Calculated properties

compound, space group, method, result
Al2ReMoSi2, "P4mm, #99", r²SCAN, unit cell volume (6 atoms) 83.22 Å³; volume per atom 13.87 Å³
SnZnP2, "R3m, #160", HSE06, "unit cell volume (hexagonal axes, 12 atoms) 274.0 Å³"
MoFeRa2O6, "Fm-3m, #225", r²SCAN, unit cell volume (Z = 4) 548.0 Å³; volume per atom 13.70 Å³
SnCu2GeP4, "I-4, #82", vdW-DF3-opt1, unit cell volume (16 atoms) 316.2 Å³; volume per atom 19.76 Å³
Li2GeO3, "Imm2, #44", MACE-MPA-0 (machine-learned potential), unit cell volume (Z = 2) 133.6 Å³
cubic TiBaO3, -, r²SCAN, unit cell volume 64.30 Å³; number of formula units Z 1
RhLa3Sr, "P6_3/mmc, #194", r²SCAN, unit cell volume (10 atoms) 381.5 Å³
CaH2, "Fm-3m, #225", PBEsol+D3, unit cell volume 150.9 Å³; number of formula units Z 4
C2Si, P3m1, non-SCC DFTB (tight binding), unit cell volume (6 atoms) 54.92 Å³
VBaAsO6, "P-31c, #163", PET-MAD-S 1.6+D3(BJ) (machine-learned potential), unit cell volume (Z = 2) 245.0 Å³
Sn4Ge9Si3, "P3m1, #156", GGA-PBEsol, unit cell volume 400.9 Å³; number of formula units Z 1
Sb3Se4, "P6_3/m, #176", r²SCAN, unit cell volume 398.3 Å³; number of formula units Z 2